Simulation summary

[r²SCAN, harmonic] tetragonal Au3 Cd4 K1 (#123): maximum phonon frequency (r2SCAN) = 147 cm-1, r2SCAN frequency of the softest cell-doubling mode (imaginary shown as negative) = 20 cm-1, first phonon band gap edge ratio from r2SCAN (upper/lower, 1 when there is no gap) = 1, square root of the one-axis MSD of gold atoms at 0 K calculated with the r²SCAN functional = 0.04 Å, average vibrational frequency of Au (r2SCAN) = 75 cm-1, r²SCAN average force constant of gold = 82 N/m
[r²SCAN, harmonic] Nd4Zn3Ga (R-3m): maximum phonon frequency (r2SCAN) = 154 cm-1, r2SCAN frequency of the softest cell-doubling mode (imaginary shown as negative) = 22 cm-1, first phonon band gap edge ratio from r2SCAN (upper/lower, 1 when there is no gap) = 1, square root of the one-axis MSD of zinc atoms at 0 K calculated with the r²SCAN functional = 0.0564 Å, average vibrational frequency of Zn (r2SCAN) = 94 cm-1, r²SCAN average force constant of zinc = 37 N/m